## CrHI4 in C2/c, #15
r2SCAN+U+rVV10 results
nearest neighbours (H–I): 1.91 Å
nearest neighbours (Cr–I): 2.72 Å

## Ba2CuHfSe5 in Cmc21, #36
r2SCAN+rVV10 results
states at Fermi level with spin-orbit coupling: 0.40 per eV per atom

## zincblende ZnSe, Al_{Zn}–In_{Zn} center
HSE06 hybrid DFT results
remark: shallow levels aren't counted
highest stable charge: 2 e
lowest stable charge: 0 e

## ScMgPt in Cmcm
r2SCAN meta-GGA results
remark: metallic, and in good metals electrons carry most of the heat
electronic thermal conductivity by Wiedemann Franz at 300 K: 34 W/(m K)
bulk over shear modulus: 2.55
longitudinal sound speed: 4.52 km/s
transverse sound speed: 2.29 km/s
mean sound speed: 2.57 km/s
Debye temperature: 289 K
minimum lattice thermal conductivity: 0.72 W/(m K)